{"formula": "WS2", "sg": "P-6m2, no. 187", "case": "Nb at the W position (Nb(W)), 1a site at (0, 0, 0)", "xc": "r2SCAN+rVV10 with HSE06 band edges", "remark": "further charges may be stable", "ε(0/-) − E_v [eV]": 0.12, "E_c − ε(0/-) [eV]": 1.56}
{"formula": "β-Ga2O3", "sg": "C2/m", "case": "N on O's site", "xc": "HSE06", "ε(0/-) − E_v [eV]": 2.48, "E_c − ε(0/-) [eV]": 1.71, "measured": "Ga2O3 (β, C2/m): defect level above the valence band 0.165 eV (film, for N, acceptor)"}